Compound & Space group & Method & Remark & Result \\
\hline
orthorhombic Ba2BiRhO5 & Cmcm & r2SCAN+rVV10 & - & volume of the conventional unit cell (Z = 4) 561.2 Å³ \\
Zr4Ag4Si3Ge5 & I4mm & PET-OMAD-S (machine-learned potential) & - & unit cell volume 549.2 Å³; number of formula units Z 2 \\
MnFe3PtNi3 & Cm & MACE-MPA-0 (machine-learned potential) & not the ground state & unit cell volume (Z = 2) 194.8 Å³ \\
TaCo2Al2 & Fmmm & HSE & - & unit cell volume (20 atoms) 279.0 Å³ \\
orthorhombic MnFe4Te4 & Pmm2 & r²SCAN & - & unit cell volume (9 atoms) 211.1 Å³ \\
SrCaPdO3 & C2/m & r²SCAN & - & cell volume V (Z = 4) 338.2 Å³; volume per atom 14.09 Å³ \\
tetragonal Pd3Cu2 & P4/mmm & EAM (force field) & - & unit cell volume 137.2 Å³; number of atoms in the cell 10 \\
rhombohedral BaCuAl4Si2 & R-3m & r²SCAN & - & unit cell volume (hexagonal axes) 500.6 Å³; number of formula units Z 3 \\
hexagonal SnC & P63mc & PET-OMat-S (machine-learned potential) & - & conventional cell volume (8 atoms) 131.2 Å³ \\
trigonal As2O3 & P31c & HSE & - & unit cell volume 332.8 Å³; number of formula units Z 4 \\
La2VIr4Si3 & P-4m2 & r²SCAN & - & cell volume (10 atoms) 177.5 Å³ \\
orthorhombic W3Ru & Immm & GGA-PBEsol & - & volume of the unit cell 121.8 Å³; number of formula units Z 2 \\